According to DFT-HSE06, a native sulfur interstitial in CaB4S7 (space group Pmn2_1) has a transition level above valence band (+2/+1) of 0.62 eV, a transition level below conduction band (+2/+1) of 3.16 eV, a transition level above valence band (+1/0) of 1.04 eV, a transition level below conduction band (+1/0) of 2.73 eV, a transition level above valence band (0/-2) of 3.70 eV and a transition level below conduction band (0/-2) of 0.07 eV.